DFT (r2SCAN) predicts that Ba3Ga2InSr3 [P-62m, #189] has a states at the Fermi level of 0.50 per eV per atom. MACE-MPA-0 (machine-learned potential) predicts that ScZrTi2Sb2 [I4mm] has a lowest optical phonon at the zone centre (negative if imaginary) of 82.54 cm⁻¹. DFT (r2SCAN) gives neutral argon in an interstitial position in CaCu2S4Si [I-42m, #121] (32-atom simulation cell) a calculated widest gap near the Fermi level of 1.801 eV and a calculated gap between filled and empty levels of 1.801 eV. DFT (r2SCAN) gives Pd3Rh2Ti4 [C2/m, #12] a density of 8.77 g/cm³. DFT (r2SCAN) predicts that Ni2W [Immm, #71] has a shear modulus of 113 GPa, a Young's modulus of 297 GPa, a Poisson ratio of 0.32, a density of 13.8 g/cm³, a hydrostatic bulk modulus of 277 GPa and a universal anisotropy index of 1.4. r2SCAN+rVV10 gives Mg2NbN3 [C2/c] a bulk modulus of 158 GPa. hybrid DFT (HSE06) gives Cr2K2O8Sr [R-3m, #166] a calculated least direct gap of 4.46 eV and a calculated band gap with spin-orbit coupling of 4.29 eV. DFT-PBEsol gives Ca3NbO4 [P2/c] a lowest optical phonon at the zone centre (negative if imaginary) of -70.37 cm⁻¹.